DFT results

Compound  Space group  System  Theory  Remark  Result
Ti(0001) coating on LiF(110) (rock salt structure)  -  -  r²SCAN+rVV10  this method failed a lab check: a work of adhesion's change between two substrates  work of separation 1.10 J/m²; work of adhesion (at most twice the metal's surface energy) 1.10 J/m²; contact angle 123 degrees
V5Ge3B  P63/mcm  -  r2SCAN  -  net magnetic moment 0.00 μB/atom
trigonal CaCd2Sb2(10-11)/TiO2(101) [P42/mnm] interface, fit 4  -  -  r²SCAN+rVV10  -  work of separation 0.747 J/m²; shortest distance across 2.31 Å; interface dipole -0.571 eV
amorphous silicon boron aluminum oxynitride (B/(Si+B+Al) = 0.24, Al/(Si+B+Al) = 0.08, N/(N+O) = 0.42)  -  -  r²SCAN with HSE06's shift  a learned potential made the glass  calculated Tauc gap 5.43 eV; refractive index at 633 nm 1.691
La3O3S  R-3  -  r2SCAN  -  volume 21.1 Å³/atom
Fm-3m Mg2Si(110) on I-42d CuInS2(110)  -  -  r²SCAN+rVV10  -  work of separation 1.19 J/m²; shortest distance across 2.30 Å; interface dipole -0.703 eV
BaZnP2O7 (barium zinc diphosphate)  P-1  Ba_i  HSE06  further charges may be stable  transition level above valence band (+2/+1) 3.44 eV; transition level below conduction band (+2/+1) 3.07 eV; transition level above valence band (+1/0) 4.45 eV; transition level below conduction band (+1/0) 2.06 eV
Ba2BiInS5 (barium bismuth indium sulfide)  Cmc21  -  r²SCAN+rVV10 and r²SCAN  -  largest longitudinal e 0.34 C/m²; largest longitudinal d 6.4 pC/N; largest shear d 13.1 pC/N; size of hydrostatic d 2.7 pC/N; largest longitudinal g 49.5 mV m/N; largest thickness coupling k2 0.6 %
Ga2SnSe4  Cccm  holes  HSE06+SOC  -  highest power factor over relaxation time (with a coefficient of at least 100 microvolt per K, 300 K) 5.7 ×10¹⁰ W/(m K² s)
NaLu3Si2O9  P21/c  -  r2SCAN  -  formation energy -3.38 eV/atom
AlTlBiAsTe4  P2/m  -  PET-OMat-S (machine-learned potential)  doubtful: the cell and its end members may not have kept one structure  energy of mixing from Tl2BiAsTe4 and Al2BiAsTe4 in the P2/m structure 62.83 meV/atom
Cd2Zn2S3Te  R3m  -3% biaxial (0001) strain at constant perpendicular cell length  PBEsol  -  calculated band gap 0.00 eV